Calculated properties

## Bi4Pd5CoSe4 (C2), double counting: fixed, bands: pbesol, kelvin: 600
PBEsol+DMFT at 600 K with a fixed double counting results
percentage of magnetic-ion-derived states at the poorer edge of the DMFT gap E_g, reported as 0 if E_g is zero or set by a wide band: 0.00 %

## TiGa2S4 (P-3m1), double counting: fixed, bands: pbesol, kelvin: 600
PBEsol+DMFT at 600 K with a fixed double counting results
percentage of magnetic-ion-derived states at the poorer edge of the DMFT gap E_g, reported as 0 if E_g is zero or set by a wide band: 0.00 %

## V5NbC3 (C2/m)
r2SCAN+DMFT at 600 K with a fixed double counting results
percentage of magnetic-ion-derived states at the poorer edge of the DMFT gap E_g, reported as 0 if E_g is zero or set by a wide band: 0.00 %

## L10 PtCo (P4/mmm)
PBEsol+DMFT at 600 K with a fixed double counting results
percentage of magnetic-ion-derived states at the poorer edge of the DMFT gap E_g, reported as 0 if E_g is zero or set by a wide band: 0.00 %
mean long-time local moment on cobalt in dynamical mean-field theory: 1.35 μB

## TiCr2N2 (C2/m), double counting: following, bands: pbesol, kelvin: 600
PBEsol+DMFT at 600 K results
percentage of magnetic-ion-derived states at the poorer edge of the DMFT gap E_g, reported as 0 if E_g is zero or set by a wide band: 0.00 %

## Nb2TiC3 (C2/c), double counting: fixed, bands: pbesol, kelvin: 600
PBEsol+DMFT at 600 K with a fixed double counting results
percentage of magnetic-ion-derived states at the poorer edge of the DMFT gap E_g, reported as 0 if E_g is zero or set by a wide band: 0.00 %

## PdMnNb2 (I4/mmm), double counting: fixed, bands: r2scan, kelvin: 600
r2SCAN+DMFT at 600 K with a fixed double counting results
percentage of magnetic-ion-derived states at the poorer edge of the DMFT gap E_g, reported as 0 if E_g is zero or set by a wide band: 0.00 %

## MnMgGe (P4/nmm), double counting: following, bands: r2scan, kelvin: 600
r2SCAN+DMFT at 600 K results
percentage of magnetic-ion-derived states at the poorer edge of the DMFT gap E_g, reported as 0 if E_g is zero or set by a wide band: 0.00 %